First-principles data

We ran r2SCAN on orthorhombic Mg₃Ni₅PdSb₃ [Imm2] and found that its cell volume V is 354.6 Å³ and its number of formula units Z is 2.
When monoclinic V₄W₅Mo₂ [C2/m] is calculated with r2SCAN, the unit-cell volume is 327.1 Å³ and the number of atoms in the cell is 22.
When tetragonal NaBa₂Sc₂Os₆Si₆ [I4/mmm] is calculated with r2SCAN, the cell volume V (Z = 2) is 724.5 Å³.
We ran HSE06 on tetragonal BaLa₂ZnO₅ [I4/mcm] and found that its volume of the unit cell (Z = 4) is 550.4 Å³.
We ran HSE06 on In3Ga3P5Bi [Cm] and found that its cell volume (Z = 2) is 592.6 Å³.
When HgP2 [P43212] is calculated with PBEsol, the unit cell volume (24 atoms) is 540.8 Å³.
We ran r2SCAN on Na3Mn2SbS6 [C2/m] and found that its volume of the unit cell (24 atoms) is 480.5 Å³.
When tetragonal Zn₂SnGeAs₄ [I-4] is calculated with SOGGA11, the cell volume V is 384.9 Å³, the number of formula units Z is 2 and the volume per atom is 24.06 Å³.
We ran r2SCAN on cubic RhSbS [P2₁3] and found that its conventional cell volume (Z = 4) is 223.3 Å³.
When rhombohedral CaHgH₃ [R3c] is calculated with PET-MAD-S 1.6 (machine-learned potential), the cell volume (hexagonal axes, Z = 6) is 421.4 Å³ and the volume per atom is 14.05 Å³.
We ran LDA on wurtzite aluminium phosphide [P6₃mc] and found that its unit cell volume (Z = 2) is 80.04 Å³.
We ran MACE-MPA-0 (machine-learned potential) on orthorhombic HfPt₃Zr₄N₂ [Fmmm] (remark: doubtful: it relaxed to a cell whose proportions differ from the given one's by over 8%) and found that its cell volume is 662.0 Å³ and its number of atoms in the cell is 40.